Computed values

ScGdGe (I4/mmm) by r²SCAN → Ge 4s PDOS per atom integrated over occupied states 1.4, barycentre of the filled part of the Ge 4s band referenced to the Fermi energy -8.39 eV, Ge 4p PDOS per atom integrated over occupied states 3.3, barycentre of the filled part of the Ge 4p band referenced to the Fermi energy -2.14 eV
Y2Ni3PdP4 (P-4m2) by r²SCAN → Y 4d PDOS per atom integrated over occupied states 2.3, Ni 3d PDOS per atom integrated over occupied states 8.8, barycentre of the filled part of the Ni 3d band referenced to the Fermi energy -2.73 eV, Pd 4d PDOS per atom integrated over occupied states 9.2, barycentre of the filled part of the Pd 4d band referenced to the Fermi energy -4.24 eV, P 3p PDOS per atom integrated over occupied states 3.7
Ir3MgLa2Sb4 (P-4m2) by r²SCAN → La 5d PDOS per atom integrated over occupied states 2.2, barycentre of the filled part of the La 5d band referenced to the Fermi energy -2.56 eV, La 4f PDOS per atom integrated over occupied states 0.2, barycentre of the filled part of the La 4f band referenced to the Fermi energy -1.61 eV, Ir 5d PDOS per atom integrated over occupied states 8.3, barycentre of the filled part of the Ir 5d band referenced to the Fermi energy -2.79 eV
Rh2PtTe2 (Ibam) by r²SCAN → Pt 5d PDOS per atom integrated over occupied states 8.9, barycentre of the filled part of the Pt 5d band referenced to the Fermi energy -3.79 eV, Rh 4d PDOS per atom integrated over occupied states 8.4, barycentre of the filled part of the Rh 4d band referenced to the Fermi energy -2.33 eV, Te 5s PDOS per atom integrated over occupied states 1.7, barycentre of the filled part of the Te 5s band referenced to the Fermi energy -12.70 eV
AlBS3 (Cmc21) by r2SCAN+rVV10 → Al 3p PDOS per atom integrated over occupied states 1.7, B 2p PDOS per atom integrated over occupied states 2.3, S 3p PDOS per atom integrated over occupied states 4.5, barycentre of the filled part of the S 3p band referenced to the valence band edge Ev -3.01 eV
ReK4N3 (C2/c) by r²SCAN → K 3p PDOS per atom integrated over occupied states 6.0, barycentre of the filled part of the K 3p band referenced to the valence band edge Ev -13.90 eV, Re 5d PDOS per atom integrated over occupied states 4.7, barycentre of the filled part of the Re 5d band referenced to the valence band edge Ev -2.55 eV, N 2p PDOS per atom integrated over occupied states 4.3, barycentre of the filled part of the N 2p band referenced to the valence band edge Ev -1.68 eV
In4Ba5 (C2/m) by r²SCAN → Ba 5p PDOS per atom integrated over occupied states 6.0, barycentre of the filled part of the Ba 5p band referenced to the Fermi energy -14.32 eV, In 5s PDOS per atom integrated over occupied states 1.5, barycentre of the filled part of the In 5s band referenced to the Fermi energy -5.12 eV, In 5p PDOS per atom integrated over occupied states 2.9, barycentre of the filled part of the In 5p band referenced to the Fermi energy -1.26 eV
Al3V4 (I4/mmm) by r²SCAN → V 3d PDOS per atom integrated over occupied states 4.0, barycentre of the filled part of the V 3d band referenced to the Fermi energy -1.33 eV, Al 3p PDOS per atom integrated over occupied states 2.3, barycentre of the filled part of the Al 3p band referenced to the Fermi energy -3.15 eV
Fe4Ti3Si4 (Immm) by r²SCAN → Ti 3d PDOS per atom integrated over occupied states 3.0, barycentre of the filled part of the Ti 3d band referenced to the Fermi energy -2.03 eV, Fe 3d PDOS per atom integrated over occupied states 6.9, barycentre of the filled part of the Fe 3d band referenced to the Fermi energy -2.54 eV, Si 3p PDOS per atom integrated over occupied states 3.2, barycentre of the filled part of the Si 3p band referenced to the Fermi energy -3.71 eV
Cu2Rh3Sb (P-3m1) by r²SCAN → Sb 5p PDOS per atom integrated over occupied states 3.1, barycentre of the filled part of the Sb 5p band referenced to the Fermi energy -5.12 eV
Eu2Si5N8 (Pmn2_1) by r²SCAN → N 2p PDOS per atom integrated over occupied states 4.5, barycentre of the filled part of the N 2p band referenced to the valence band edge Ev -5.94 eV
Ba2SiSe4 (P2_1/c) by r2SCAN+rVV10 → Ba 5p PDOS per atom integrated over occupied states 6.0, barycentre of the filled part of the Ba 5p band referenced to the valence band edge Ev -12.38 eV, Si 3p PDOS per atom integrated over occupied states 2.3, Se 4p PDOS per atom integrated over occupied states 5.0, barycentre of the filled part of the Se 4p band referenced to the valence band edge Ev -1.72 eV
Ir2TbGe2 (P4/nmm) by r²SCAN → Tb 5d PDOS per atom integrated over occupied states 2.1, barycentre of the filled part of the Tb 5d band referenced to the Fermi energy -2.86 eV, Ir 5d PDOS per atom integrated over occupied states 8.1, barycentre of the filled part of the Ir 5d band referenced to the Fermi energy -3.16 eV, Ge 4s PDOS per atom integrated over occupied states 1.3, barycentre of the filled part of the Ge 4s band referenced to the Fermi energy -9.71 eV
VTiC (Pnma) by r²SCAN → Ti 3d PDOS per atom integrated over occupied states 2.8, barycentre of the filled part of the Ti 3d band referenced to the Fermi energy -1.99 eV, V 3d PDOS per atom integrated over occupied states 3.8, barycentre of the filled part of the V 3d band referenced to the Fermi energy -2.02 eV, C 2p PDOS per atom integrated over occupied states 3.3, barycentre of the filled part of the C 2p band referenced to the Fermi energy -3.89 eV
Sc3NiCu2Al3 (P-62m) by r²SCAN → Sc 3d PDOS per atom integrated over occupied states 1.9, barycentre of the filled part of the Sc 3d band referenced to the Fermi energy -1.84 eV, Ni 3d PDOS per atom integrated over occupied states 8.9, barycentre of the filled part of the Ni 3d band referenced to the Fermi energy -2.10 eV, Cu 3d PDOS per atom integrated over occupied states 9.6, barycentre of the filled part of the Cu 3d band referenced to the Fermi energy -3.53 eV
Cs2UO2Cl4 (C2/m) by r2SCAN+rVV10 → Cs 5p PDOS per atom integrated over occupied states 6.0, barycentre of the filled part of the Cs 5p band referenced to the valence band edge Ev -5.79 eV, U 6d PDOS per atom integrated over occupied states 1.8, barycentre of the filled part of the U 6d band referenced to the valence band edge Ev -2.64 eV, U 5f PDOS per atom integrated over occupied states 2.7, barycentre of the filled part of the U 5f band referenced to the valence band edge Ev -1.58 eV